DFT results

alpha-SnO (P4/nmm), Na on Sn's site next to Na on Sn's site / HSE06 (remark: shallow levels aren't counted) / only stable charge -2 e